cubic HfO₂(111)/trigonal MgI₂(0001) junction
functional: r2SCAN+rVV10 with HSE06 band edges
E_v(HfO₂) - E_v(MgI₂): -1.09 eV
E_c(HfO₂) - E_c(MgI₂): 0.202 eV

cubic Cs₂PtCl₆(111)/rhombohedral NaYS₂(0001) junction
functional: r2SCAN+rVV10 with HSE06 band edges
E_v(Cs₂PtCl₆) - E_v(NaYS₂): -2.22 eV
E_c(Cs₂PtCl₆) - E_c(NaYS₂): -2.24 eV

Fm-3m LiI(110) on Pbam Pb3O4(100)
functional: r2SCAN+rVV10 with HSE06 band edges
E_v(LiI) - E_v(Pb₃O₄): 0.52 eV
E_c(LiI) - E_c(Pb₃O₄): 3.74 eV

cubic RbCl(100)/rhombohedral AgScO₂(011̄2) junction
functional: r2SCAN+rVV10 with HSE06 band edges
E_v(RbCl) - E_v(AgScO₂): -1.72 eV
E_c(RbCl) - E_c(AgScO₂): 1.05 eV

R-3 CaPtF6(01-12) on P21/c SrBiO3(011)
functional: r2SCAN+rVV10 with HSE06 band edges
E_v(CaPtF₆) - E_v(SrBiO₃): -3.01 eV
E_c(CaPtF₆) - E_c(SrBiO₃): 0.54 eV

monoclinic ZnSiO₃(100)/monoclinic ZrS₃(001) junction
functional: r2SCAN+rVV10 with HSE06 band edges
E_v(ZnSiO₃) - E_v(ZrS₃): -0.24 eV
E_c(ZnSiO₃) - E_c(ZrS₃): 3.34 eV

cubic SiGe(110)/cubic NbRuSb(110) junction
functional: r2SCAN+rVV10 with HSE06 band edges
E_v(SiGe) - E_v(NbRuSb): 0.660 eV
E_c(SiGe) - E_c(NbRuSb): 0.675 eV

F-43m BeS(110) on F-43m ScNiBi(110)
functional: r2SCAN+rVV10 with HSE06 band edges
E_v(BeS) - E_v(ScNiBi): -2.69 eV
E_c(BeS) - E_c(ScNiBi): 1.19 eV

P42/mnm TiO2(100) on Fd-3m C(110)
functional: r2SCAN+rVV10 with HSE06 band edges
E_v(TiO₂) - E_v(C): -1.68 eV
E_c(TiO₂) - E_c(C): -3.61 eV

tetragonal AgInS₂(110)/cubic Ge(110) junction
functional: r2SCAN+rVV10 with HSE06 band edges
remark: not checked against measurements
E_v(AgInS₂) - E_v(Ge): -1.39 eV
E_c(AgInS₂) - E_c(Ge): -0.60 eV

cubic NbRuSb(110)/half-Heusler TaRuSb(110) junction
functional: r2SCAN+rVV10 with HSE06 band edges
E_v(NbRuSb) - E_v(TaRuSb): -0.0159 eV
E_c(NbRuSb) - E_c(TaRuSb): -0.270 eV

spinel MgIn₂S₄(100)/trigonal BaSb₂O₆(101̄2) junction
functional: r2SCAN+rVV10 with HSE06 band edges
E_v(MgIn₂S₄) - E_v(BaSb₂O₆): 2.58 eV
E_c(MgIn₂S₄) - E_c(BaSb₂O₆): 0.439 eV

tetragonal HfO₂(001)/cubic ZnGa₂O₄(100) junction
functional: r2SCAN+rVV10 with HSE06 band edges
E_v(HfO₂) - E_v(ZnGa₂O₄): 0.0406 eV
E_c(HfO₂) - E_c(ZnGa₂O₄): 1.93 eV

R-3 CrBr3(0001) on P63/mmc MoSe2(0001)
functional: r2SCAN+rVV10 with HSE06 band edges
E_v(CrBr₃) - E_v(MoSe₂): -2.01 eV
E_c(CrBr₃) - E_c(MoSe₂): -0.409 eV

P42/mnm ZnF2(100) on P21/m ZrS3(001)
functional: r2SCAN+rVV10 with HSE06 band edges
E_v(ZnF₂) - E_v(ZrS₃): -3.37 eV
E_c(ZnF₂) - E_c(ZrS₃): 0.82 eV

zinc-blende ZnTe(110)/rhombohedral Ba₂BiSbO₆(101̄4) junction
functional: r2SCAN+rVV10 with HSE06 band edges
E_v(ZnTe) - E_v(Ba₂BiSbO₆): 1.71 eV
E_c(ZnTe) - E_c(Ba₂BiSbO₆): 1.04 eV